We ran r2SCAN on a (001)-oriented Au1 F4 Pd1 surface [C2/c] (outermost layer a half-occupied layer of Au, subsurface F) and found that its isotropic surface stress f (tensile positive) is 0.8 N/m.